Calculated properties

compound, space group, case, method, remark, result
wurtzite boron phosphide, "P63mc, no. 186", positive charge carriers (holes), r²SCAN with spin–orbit coupling, -, Seebeck coefficient at 600 K (doping 1e+18 per cm³) 533 μV/K; Seebeck coefficient at 600 K (doping 1e+19 per cm³) 337 μV/K; Seebeck coefficient at 600 K (doping 1e+20 per cm³) 156 μV/K; Seebeck coefficient at 600 K (doping 1e+21 per cm³) 48 μV/K
hexagonal Sc4SiN3, "P63/mmc, no. 194", -, r²SCAN, -, field gradient Vzz (Si) -9.33 ×10²¹ V/m²; field gradient's asymmetry (Si) 0.00
C15H13HgNOS2, Cc, -, r²SCAN+rVV10, -, "electrons per atom (filled shells, C 2p) 2.8; band centre from the valence band top (filled shells, C 2p) -5.23 eV; electrons per atom (filled shells, O 2p) 4.6; band centre from the valence band top (filled shells, O 2p) -3.38 eV; electrons per atom (filled shells, S 3p) 4.1; band centre from the valence band top (filled shells, S 3p) -2.88 eV"
rhombohedral ordered Mg0.5Zn0.5TiPd2, "R-3m, no. 166", -, r²SCAN, -, energy of formation -0.60 eV per atom
monoclinic Pa2N3Cl, "C2/m, no. 12", -, r²SCAN+rVV10, -, "electrons per atom (filled shells, Cl 3p) 5.3; band centre from the valence band top (filled shells, Cl 3p) -3.72 eV"
Ir (001) in contact with CaWO4 (112), -, -, r²SCAN+rVV10, this method failed a lab check: a work of adhesion's change between two substrates, work of separation 1.03 J/m²; work of adhesion (at most twice the metal's surface energy) 1.03 J/m²; contact angle 135 degrees
VP5O15, P21/m, -, r²SCAN+rVV10, -, elastic constant (C46) -3.2 GPa
tetragonal In3ZnBa4, "P4/mmm, no. 123", -, r²SCAN, "metallic, and in good metals electrons carry most of the heat", bulk over shear modulus 1.60; longitudinal sound speed 2.89 km/s; transverse sound speed 1.69 km/s; mean sound speed 1.87 km/s; Debye temperature 166 K; minimum lattice thermal conductivity 0.31 W/(m K)
a-Al0.2857Mg0.1429O0.5714, -, "electrons trapped by the film itself, averaged over sites", HSE, this method missed its lab check; a learned potential made the glass, vertical level above valence band (charge -1 to 0) 3.57 eV; vertical level below conduction band (charge -1 to 0) 1.61 eV; vertical level above valence band (charge -2 to -1) 2.86 eV; vertical level below conduction band (charge -2 to -1) 2.32 eV
monoclinic C11H15NO4, "P21, no. 4", -, r²SCAN+rVV10, -, hole mass (along b) 9.6 m_e; hole mass (at 3° from a) 12 m_e
Y3ScAg6, Amm2, -, GGA-PBEsol, -, density of states within about 0.4 eV of the Fermi level 0.668 states/eV per atom; shear modulus (Hill average) 27.56 GPa; Young's modulus (Hill average) 74.59 GPa; highest zone-centre vibration of the computed cell 191.8 cm⁻¹; energy of mixing from Sc2Ag3 and Y2Ag3 in the I4/mmm structure 10.20 meV/atom; Poisson's ratio (Hill average) 0.353
orthorhombic Cu5NiLa2, "Cmcm, no. 63", -, r²SCAN, -, unscreened plasma energy of free electrons 3.38 eV; least unscreened plasma energy over polarisations 2.22 eV; lowest plasmon 11.92 eV; plasmonic quality −ε1/ε2 at 633 nm 0.38; sunlight absorbed by an opaque piece 36 %; daylight through a 10 nm film 27 %
tetragonal Al2Pt2CoFeHf2, "P-4m2, no. 115", -, r²SCAN, -, theoretical band gap with spin-orbit coupling 0.00 eV
U2RhC2, I4/mmm, -, r²SCAN, -, energy of formation -0.43 eV per atom
tetragonal Al2PtTi, "P4/mmm, no. 123", -, HSE, doubtful: it includes the strain energy of another functional's geometry, energy of formation -0.87 eV per atom
amorphous Ta2O5-doped HfO2 (17 mol% Ta2O5), -, -, r²SCAN+rVV10, a learned potential made the glass, density 9.10 g/cm³
tetragonal Sr5Si3 (101) surface, "I4/mcm, no. 140", "outermost layer a half layer of Sr, subsurface Sr and Si", r²SCAN, -, tensile surface stress averaged over directions 0.5 N/m
orthorhombic Au2BaSiSe4, "I222, no. 23", -, r²SCAN and r²SCAN+rVV10, -, highest polar longitudinal frequency 421 cm-1
tetragonal MgB2GeN4, "I-42m, no. 121", uniaxial strain ∥ [100]: +1.2%, HISS, -, theoretical smallest direct gap 5.194 eV
Au6ZnBi, P4/mmm, -, r²SCAN, -, field gradient Vzz (Zn) -0.92 ×10²¹ V/m²; field gradient's asymmetry (Zn) 0.00; quadrupole coupling size (Zn) 2.70 MHz; highest NQR line (Zn) 0.811 MHz; field gradient Vzz (Bi) 22.7 ×10²¹ V/m²; field gradient's asymmetry (Bi) 0.00
Ag3PS4 (010) [Pmn21]/CaWO4 (112) [I41/a] interface, -, -, r²SCAN+rVV10 with HSE06 band edges, -, valence offset (film less substrate) 2.62 eV; conduction offset (film less substrate) -0.67 eV
ScZr3Ir4, Pmmm, -, r²SCAN, -, absorption of a small sphere in water (400 to 700 nm) 13 μm²/μm³; absorption of a small sphere in water (700 to 1350 nm) 6.1 μm²/μm³
PtSe2/ZrNI bilayer, -, -, r²SCAN+rVV10 with HSE06 band edges, this method failed a lab check: barrier for holes, hole barrier from the lower sheet into the upper 0.404 eV
tetragonal CoMgP, "P4/nmm, no. 129", -, r²SCAN, -, interband ε2 (3 eV) 8.2; interband ε2 (5 eV) 9.0
tetragonal CuPt6Fe, "P4/mmm, no. 123", -, r²SCAN, -, "sizes of spin moments (with spin-orbit coupling, Fe) 3.53 μB; net spin moment (with spin-orbit coupling) 4.44 μB per formula unit"
Pb8Zn(BO3)6, R-3, holes, r²SCAN with spin–orbit coupling, -, Seebeck coefficient at 900 K (doping 1e+18 per cm³) 778 μV/K; Seebeck coefficient at 900 K (doping 1e+19 per cm³) 579 μV/K; Seebeck coefficient at 900 K (doping 1e+20 per cm³) 381 μV/K; Seebeck coefficient at 900 K (doping 1e+21 per cm³) 184 μV/K
NbIr (110) [P4/mmm]/PtP2 (100) [Pa-3] contact, -, -, r²SCAN+rVV10 with HSE06 band edges, this method failed a lab check: a barrier's change between two metals on one substrate, electron barrier 1.00 eV; hole barrier 0.76 eV
orthorhombic GaAgSTe, "I212121, no. 24", -, HISS, -, theoretical band gap 2.04 eV
amorphous Sb11Te59Se30, -, -, r²SCAN+rVV10, a learned potential made the glass, density 5.50 g/cm³
monoclinic Au2AgTa3, "C2/m, no. 12", -, HSE, -, theoretical band gap 0.00 eV
triclinic C12H8Cl6O2, "P-1, no. 2", -, r²SCAN+rVV10, -, distance to the next valence band 0.14 eV
AgSn4, Ccce, -, r²SCAN, -, lowest optical phonon at the zone centre (negative if imaginary) 24.82 cm⁻¹